First-principles data

compound & space group & experiment & functional & result \\
\hline
C38H30S2 & P-1 & - & r²SCAN+rVV10 shifted to the HSE06 gap & refractive index at 589 nm (at 40° from a) 0.08; refractive index at 589 nm (at 46° from b) 1.75; refractive index at 589 nm (at 44° from b) 2.18 \\
Sb2S3 & C2/m & Sb2S3 (Pnma): refractive index = 3.308 (at 1550 nm, crystalline state, ellipsometry) & r²SCAN+rVV10 shifted to the HSE06 gap & refractive index at 589 nm (at 28° from c) 3.19; refractive index at 589 nm (at 36° from a) 3.96; refractive index at 589 nm (along b) 4.15 \\